Computed values

a film of a-Lu<sub>2</sub>O<sub>3</sub> on In<sub>2</sub>AsP was studied in dielectric-dependent PBE0 (remark: a learned potential made the glass; this method failed its lab check), where its calculated insulator gap equals 5.494 eV.
Within DFT-HSE06, monoclinic KAgPuSeS<sub>2</sub> [No. 11] is found to have a calculated band gap of 0.37 eV.
monoclinic AgW<sub>2</sub>O<sub>2</sub>F<sub>9</sub> [No. 13] was studied in r²SCAN+rVV10, where its electrons per atom (filled shells, Ag 4d) equals 10, its band centre from the valence band top (filled shells, Ag 4d) equals -0.15 eV, its electrons per atom (filled shells, W 5d) equals 2.9, its band centre from the valence band top (filled shells, W 5d) equals -5.08 eV, its electrons per atom (filled shells, O 2p) equals 4.5 and its band centre from the valence band top (filled shells, O 2p) equals -2.33 eV.
Within DFT-PBEsol, orthorhombic EuAg [No. 62] is found to have a magnetic moment of 3.60 μB per atom.
Within r²SCAN+rVV10, trigonal Cs<sub>2</sub>BaTa<sub>6</sub>O<sub>3</sub>Br<sub>15</sub> [No. 163] is found to have an electrons per atom (filled shells, O 2p) of 4.8, a band centre from the Fermi level (filled shells, O 2p) of -4.99 eV, an electrons per atom (filled shells, Br 4p) of 5.4 and a band centre from the Fermi level (filled shells, Br 4p) of -3.24 eV.
monoclinic YGa<sub>4</sub> [No. 11] was studied in DFT-r2SCAN, where its states at the Fermi level per eV per atom of its element (Y 4d) equals 0.50, its states at the Fermi level per eV per atom of its element (Ga 4s) equals 0.021 and its states at the Fermi level per eV per atom of its element (Ga 4p) equals 0.14.
Mn6MoO12 [R-3] was studied in DFT-HSE06, where its calculated least direct gap equals 2.32 eV.
Within DFT-r2SCAN, tetragonal La<sub>3</sub>Al<sub>2</sub>O<sub>7</sub> [No. 139] is found to have a formation energy of -3.48 eV per atom.
orthorhombic V<sub>5</sub>CrRu<sub>6</sub> [No. 65] was studied in DFT-r2SCAN, where its magnetisation equals 0.43 T and its spin polarisation at Fermi level equals 64 %.
amorphous As19Ge9Te54Se18 was studied in r²SCAN+rVV10 (remark: a learned potential made the glass), where its density equals 5.248 g/cm³, its Young's modulus equals 19.659 GPa, its mean coordination equals 2.490, its mean bond length equals 2.629 Å and its formation energy equals 0.042 eV/atom.
Ac2ZnRhO6 [P21/c] was studied in DFT-r2SCAN, where its nearest neighbours (Rh–O) equals 1.98 Å, its nearest neighbours (Zn–O) equals 2.07 Å and its nearest neighbours (Ac–O) equals 2.51 Å.
Within DFT-r2SCAN, monoclinic AlGe [No. 8] is found to have a reflectance (450 nm) of 57 %, a reflectance (550 nm) of 55 %, a reflectance (633 nm) of 55 % and a reflectance (650 nm) of 54 %.
Within DFT-PBEsol, Pd3CuAgSb [Pmmm] (1 + 1 superlattice) is found to have a bulk modulus of 160 GPa.
Within DFT-HSE06, monoclinic La<sub>2</sub>NiCoO<sub>6</sub> [No. 14] is found to have a sizes of the largest moments within atomic spheres (Ni) of 1.59 μB and a sizes of the largest moments within atomic spheres (Co) of 1.34 μB.
orthorhombic K<sub>7</sub>ZrP<sub>4</sub> [No. 31] was studied in r²SCAN+rVV10, where its states at the Fermi level per eV per atom of its element (Zr 4d) equals 0.045 and its states at the Fermi level per eV per atom of its element (P 3p) equals 2.19.
The 119Sn Mössbauer spectrum of Y2Pd12Sn7 [P-3] was studied in DFT-r2SCAN, where its mean isomer shift against CaSnO3 or SnO2 equals 1.68 mm/s.
monoclinic Gd(NO<sub>3</sub>)(OH)<sub>2</sub> [No. 4] was studied in r²SCAN+rVV10 and HSE06 (remark: signs depend on the cell's orientation), where its piezoelectric stress coefficient (e14) equals 0.02 C/m², its piezoelectric stress coefficient (e16) equals 0.00 C/m², its piezoelectric stress coefficient (e21) equals 0.12 C/m², its piezoelectric stress coefficient (e22) equals 0.28 C/m², its piezoelectric stress coefficient (e23) equals 0.32 C/m² and its piezoelectric stress coefficient (e25) equals -0.10 C/m².
rhombohedral Tl<sub>2</sub>InAlF<sub>6</sub> [No. 148] was studied in r²SCAN shifted to the HSE06 gap, where its refractive index at long wavelengths equals 1.88, its electronic permittivity equals 3.55, its refractive index at 589 nm equals 1.95, its birefringence at long wavelengths equals 0.117, its birefringence at 589 nm equals 0.155 and its Abbe number equals 17.
B1 MgO (100) covered by hexagonal TiB<sub>2</sub> (10-12) was studied in r²SCAN+rVV10 (remark: this method failed a lab check: work of separation), where its work of separation equals 1.98 J/m².
Within DFT-r2SCAN, Ti3CoAl3Ge2 [P-62m] is found to have a formation energy of -0.53 eV per atom.
Within DFT-r2SCAN, La3Pt2Cu4 [C2/m] is found to have a unscreened plasma energy of free electrons of 3.93 eV, a least unscreened plasma energy over polarisations of 3.47 eV, a lowest plasmon of 11.54 eV, a plasmonic quality −ε1/ε2 at 633 nm of 0.03, a sunlight absorbed by an opaque piece of 42 % and a daylight through a 10 nm film of 34 %.
Within DFT-r2SCAN, orthorhombic CaMgGe<sub>2</sub> [No. 62] is found to have a volume of 22.2 Å³ per atom.
Within DFT-r2SCAN, orthorhombic BaSr<sub>2</sub>UN<sub>4</sub> [No. 42] is found to have a density of 6.75 g/cm³, an energy above competing phases of 19 meV/atom and a cohesive energy of 4.99 eV/atom.
tetragonal Zr<sub>4</sub>VFe<sub>5</sub> [No. 123] was studied in DFT-r2SCAN, where its shear modulus equals 54.5 GPa, its Young's modulus equals 141 GPa, its Poisson ratio equals 0.30, its density equals 7.29 g/cm³, its hydrostatic bulk modulus equals 115 GPa and its universal anisotropy index equals 0.54.
Within r²SCAN+rVV10, Cs4AgAuI2 [P2/m] is found to have a nearest neighbours (Cs–Au) of 3.66 Å, a nearest neighbours (Cs–Ag) of 3.71 Å and a nearest neighbours (Cs–I) of 3.79 Å.
BiMgRh2O6 [R3] was studied in DFT-r2SCAN, where its electrons per atom (filled shells, O 2p) equals 5.0 and its band centre from the Fermi level (filled shells, O 2p) equals -4.42 eV.
Within PET-OMat, Reuss's bound at 300 K, on a structure that the potential relaxed and DFT didn't, perovskite KZnF3 [Pm-3m] is found to have a bulk modulus of 65 GPa. Measurements on it find a bulk modulus of 79.97 GPa (cubic perovskite, 295 K, adiabatic, from single-crystal elastic constants, ultrasonic pulse).
Within DFT-r2SCAN, RhSbF6 [Fm-3m] is found to have an energy above hull of 118 meV/atom, a cohesive energy of 3.69 eV/atom, a density of 3.96 g/cm³ and a formation energy with spin-orbit coupling of -2.032 eV/atom.
The (20-21) surface of MnGe [P6/mmm] was studied in DFT-r2SCAN, where its work function equals 4.42 eV.
A Ta-on-Ga antisite in monoclinic SrGaTaO<sub>5</sub> [No. 15] was studied in r²SCAN with HSE06 band edges (remark: further charges may be stable), where its unpaired electrons (charge +2) equals 0.00, its unpaired electrons (charge +1) equals 1 and its unpaired electrons (charge 0) equals 0.00.
Within r²SCAN+rVV10, tetragonal BaAu<sub>2</sub>O<sub>4</sub> (110) covered by MAX-phase Zr<sub>2</sub>InN (0001) (remark: this method failed a lab check: work of separation) is found to have a work of separation of 2.37 J/m².
monoclinic Mg<sub>2</sub>CdSe<sub>3</sub> [No. 9] was studied in r²SCAN+rVV10 and r²SCAN, where its elastic constant (C11) equals 78.5 GPa, its elastic constant (C12) equals 40.7 GPa, its elastic constant (C13) equals 35.8 GPa, its elastic constant (C22) equals 78.7 GPa, its elastic constant (C23) equals 35.8 GPa and its elastic constant (C33) equals 83.9 GPa.